Calculated properties

| Crystal | Symmetry | Case | Theory | Remark | Result |
|---|---|---|---|---|---|
| half-Heusler LiMgP | F-43m | - | DFT (r2SCAN) | - | clamped-ion permittivity ε∞ computed with the r2SCAN functional 6.18 |
| CrV5F24 | P2 | (010) surface | r²SCAN+rVV10 | from the mean of two faces 0.6 eV apart | surface χ (semilocal DFT) 7.04 eV; surface ionization potential (semilocal DFT) 7.50 eV |
| ordered Ga1.75Al0.25O3 | P-1 | magnesium incorporated on the aluminum sublattice | r²SCAN with HSE06 band edges | further charges may be stable | (0/−) defect level above the top of the valence band 1.25 eV; (0/−) defect level below the bottom of the conduction band 3.13 eV |
| MgSc2O4 | Fd-3m | (110) face, top layer a half-occupied layer of O, then a half-occupied layer of Sc, a half-occupied layer of O and MgScO2, from the bulk band edges | hybrid DFT (HSE06) | - | surface ionization potential 7.35 eV |
| BaAu2Zn3 | P6/mmm | - | DFT (r2SCAN) | - | Drude plasma frequency 5.28 eV; square root of the mean-square Fermi velocity 6.89 ×10⁵ m/s; ρ0λ product 14.2 ×10⁻¹⁶ Ω m²; min. plasma freq. 4.15 eV; maximum plasma energy ħω_p 7.00 eV; ρλ product along the best axis 8.82 ×10⁻¹⁶ Ω m² |
| Nb2Mo4IrPt | Pmmm | - | PET-OMat-S (machine-learned potential) | - | shear modulus (VRH average) 77.63 GPa; Young's modulus E in the Hill approximation 210.0 GPa; isotropic Poisson ratio (VRH) 0.353; longitudinal sound velocity vl (polycrystalline) 5.274 km/s; polycrystalline transverse sound velocity 2.515 km/s; θD from the mean sound velocity 333.0 K |
| Rh6SnSb | Fm-3m | - | PBEsol+SOC | - | bulk resistivity at room temperature 33.0 micro-ohm cm |
| amorphous In50Zn30Si13Al7 oxide | - | - | r²SCAN with HSE06's shift | a learned potential made the glass | n at 633 nm 1.967 |
| CaLa2CoO6 | P-1 | - | r²SCAN+U shifted to the HSE06 gap | - | long-wavelength index of refraction 2.26; optical permittivity ε_opt 5.13; n(589 nm) 2.38; birefringence Δn at long wavelengths 0.054; refractive-index anisotropy at 589 nm 0.060; Abbe's number 13 |
| HfPt2Cu | I4/mmm | - | SevenNet-0 (machine-learned potential) | - | cell volume per atom 15.9 Å³/atom |
| Mn2FeOs2Ir | P4/mmm | - | DFT (r2SCAN) | - | elastic shear modulus 149 GPa; tensile modulus 370 GPa |
| In3P2As | Imm2 | - | hybrid DFT (HSE06) | - | calculated minimum direct energy gap 1.131 eV |
| BaLaRh2In4 | Amm2 | - | DFT (r2SCAN) | - | partial DOS of Ba 5d states at EF per eV and Ba atom 0.27; partial DOS of La 5d states at EF per eV and La atom 0.45; partial DOS of La 4f states at EF per eV and La atom 0.059; partial DOS of Rh 4d states at EF per eV and Rh atom 0.33; partial DOS of In 5s states at EF per eV and In atom 0.049; partial DOS of In 5p states at EF per eV and In atom 0.28 |
| Ir2Si(010) deposited on NaMgF3(001) | - | - | r²SCAN+rVV10 | this method failed a lab check: work of separation | W_sep 0.65 J m-2 |
| CaLa2Ni | Cmcm | - | DFT (r2SCAN) | - | mean Ca Bader volume 19.3 Å^3; mean La Bader volume 34.3 Å^3; mean Ni Bader volume 33.1 Å^3 |
| HfO2 | Pca21 | +3.6% shear strain between [100] and [010] | DFT (r2SCAN) | - | average nearest-neighbor distance ⟨dNN⟩ 2.056 Å; minimum first-shell coordination distance d_min of Hf 2.020 Å |
| Os4PbSb12 | Im-3 | (110) surface | DFT (r2SCAN) | - | surface energy σ 0.87 J m-2 |
| Rb2YbP2O7 | C2/c | - | DFT (r2SCAN) | - | per-atom electron population of the occupied Rb(4p) states 5.9; occupied Rb 4p band centre relative to EF -14.32 eV; per-atom electron population of the occupied Yb(5d) states 0.7; occupied Yb 5d band centre relative to EF -8.33 eV; occupied Yb 4f band centre relative to EF -0.05 eV |
| MgAs2O4 | P4_2/mbc | - | DFT (r2SCAN) | - | calculated band gap Eg 3.36 eV |
| iridarsenite (IrAs2) | P21/c | - | r²SCAN+SOC | The undoped crystal's own electrons and holes change the coefficient by 10 μV/K or more up to 10¹⁸ per cm³ at 900 K, and the second set's often at heavier doping and lower temperature too. Those values hang on the gap, and on giving electrons and holes the same relaxation time. r2SCAN usually makes a gap too narrow. HSE06 gives these bands a gap of 1.28 eV | Seebeck coefficient α at 600 K without doping 381 μV/K; Seebeck coefficient α at 900 K without doping 253 μV/K |
| Mg2SnGeSb4 | I-4 | wavelength: 850, thickness: 1000, diameter: 20, bias: 1, gap: HSE06, bands: hse06 | AMSET (on HSE06's bands) | - | μn (photodiode) 2528.3 cm²/(V s); mobility μp of holes in the photodiode material 448.7 cm²/(V s) |
| BaNi5B2 | Immm | - | DFT (r2SCAN) | - | cell volume per atom 12.4 Å³/atom |
| Mg2GeSiN4 | I-4 | - | DFT (r2SCAN) | - | cell volume per atom 11.1 Å³/atom |
| AgTi2S4 | C2/m | - | DFT (r2SCAN) | - | mean Ag Bader volume 18.0 Å^3; mean Ti Bader volume 9.0 Å^3; mean S Bader volume 24.4 Å^3 |
| CaPd2Al2 | I4/mmm | - | DFT (r2SCAN) | - | imaginary part of the interband dielectric function at 0.5 eV 52; imaginary part of the interband dielectric function at 0.75 eV 38; imaginary part of the interband dielectric function at 1 eV 39; imaginary part of the interband dielectric function at 1.25 eV 20; imaginary part of the interband dielectric function at 1.5 eV 13; imaginary part of the interband dielectric function at 2 eV 7.5 |
| SmRhGe | Pnma | - | DFT (r2SCAN) | - | EFG tensor eigenvalue Vzz for Rh 4.65 ×10²¹ V/m²; rhodium electric field gradient (EFG) asymmetry parameter 0.38; EFG tensor eigenvalue Vzz for Ge 3.83 ×10²¹ V/m²; germanium electric field gradient (EFG) asymmetry parameter 0.07; Ge NQCC (absolute value) 18.2 MHz; highest nuclear quadrupole resonance frequency of germanium 3.03 MHz |
| MnCrVO4 | Imma | - | r²SCAN+U | - | nearest-neighbour bond length d(Cr–O) 2.00 Å; nearest-neighbour bond length d(V–O) 2.02 Å; nearest-neighbour bond length d(Mn–O) 2.03 Å |
| amorphous Ge19Te72S9 | - | - | r²SCAN+rVV10 | a learned potential made the glass; this method failed its lab check; its conductivities tend to be low | harmonic (Allen-Feldman) thermal conductivity at 600 K 0.124 W m⁻¹ K⁻¹ |
| Sr2PaO4 | Pbam | - | DFT (r2SCAN) | - | formation enthalpy -3.39 eV per atom |
| Sc5TaIr6 | Immm | - | DFT (r2SCAN) | - | spectral position of the reflectivity minimum 430 nm; reflectance at the dip 41 % |
| Be2MnCl6 | C2/c | - | r²SCAN+U | - | avg. Bader charge (Be) 1.73 e; avg. Bader charge (Mn) 1.44 e; avg. Bader charge (Cl) -0.82 e |
| Sc2CoSn | P4/mmm | - | MACE-MPA-0 (machine-learned potential) | - | shear modulus (VRH average) 36.95 GPa; Young's modulus E in the Hill approximation 96.54 GPa; elastic constant C11 154.4 GPa; elastic constant C12 33.83 GPa; elastic constant C13 63.66 GPa; elastic constant C33 117.4 GPa |